Computed values

We ran r²SCAN on Am1 C1 Mo2 Si2 (space group P4/mmm, tetragonal) and found that its magnetisation μ_0M is 0.76 T and its spin polarisation at the Fermi level is 12 %.